| Formula | Symmetry | Method | Result |
|---|---|---|---|
| InAlSb2 | I-42d | r2SCAN+rVV10 | unit cell volume 507.4 Å³; number of formula units Z 4; volume per atom 31.71 Å³ |
| Ti$_{2}$GaN | R$\bar{3}$m, No. 166 | r2SCAN | unit cell volume (hexagonal axes, 12 atoms) 155.1 Å³ |
| In$_{3}$Al$_{2}$NAs$_{4}$ | R3m, No. 160 | PET-OMAD-S (machine-learned potential) | unit cell volume (hexagonal axes) 700.4 Å³; number of formula units Z 3 |
| Ag$_{2}$AlGaSe$_{4}$ | I$\bar{4}$, No. 82 | PET-MAD-S 1.6 (machine-learned potential) | unit cell volume 395.7 Å³; number of atoms in the cell 16; volume per atom 24.73 Å³ |